At the HISS+SOC level, monoclinic Pd2S2IBr3 (space group #6) shows a calculated band gap of 0.00 eV.

According to r2SCAN, tetragonal CaAg2NpS4 (calcium silver neptunium sulfide) (space group #119) has an electron density of states mass of 3.1 m_e, an effective density of conduction states at 300 K of 1.4e+20 per cm³, a distance to the next conduction band of its spin of 0.03 eV, a distance to the conduction bottom of the other spin of 0.89 eV, a hole mass of 0.72 m_e and a hole density of states mass of 1.7 m_e.

At the r2SCAN level, tetragonal Mn-Pd-Au compound MnPd14Au (space group #123) shows an electrons per atom (filled shells, Mn 3d) of 5.4, a band centre from the Fermi level (filled shells, Mn 3d) of -2.80 eV, an electrons per atom (filled shells, Pd 4d) of 9.3, a band centre from the Fermi level (filled shells, Pd 4d) of -2.49 eV, an electrons per atom (filled shells, Au 5d) of 9.7 and a band centre from the Fermi level (filled shells, Au 5d) of -4.18 eV.

At the HSE06 with spin–orbit coupling level, rhombohedral InSnTe (indium tin telluride) (space group #166) shows a undoped Seebeck coefficient (300 K) of -142 μV/K, a undoped Seebeck coefficient (600 K) of -100 μV/K and a undoped Seebeck coefficient (900 K) of -90 μV/K.

At the r2SCAN with HSE06 band edges level, a native tantalum interstitial (Ta_i) in monoclinic Sr2TaN3 (strontium tantalum nitride) (space group #15) shows a transition level above valence band (+1/0) of 2.39 eV, a transition level below conduction band (+1/0) of 1.12 eV, a transition level above valence band (0/-1) of 2.68 eV and a transition level below conduction band (0/-1) of 0.83 eV.

According to PBEsol, trigonal SnPt3Te8 (tin platinum telluride) (space group #164) has a density of states within about 0.4 eV of the Fermi level of 0.336 states/eV per atom.

At the r2SCAN+rVV10 shifted to the HSE06 gap level, monoclinic Na2Tl3AgCl6 (sodium thallium silver chloride) (space group #12) shows an onset of direct absorption at 1 per μm of 3.65 eV, a calculated onset above band gap of 0.16 eV, an onset of direct absorption at 10 per μm of 4.26 eV, a direct absorption at 589 nm of 0.00 per μm and an efficiency of an ideal solar cell 0.5 μm thick by direct absorption of 0.7 %.

At the PBEsol level, Sr2PbSnO6 (space group P21/c) shows an electron effective mass of 0.55 m_e.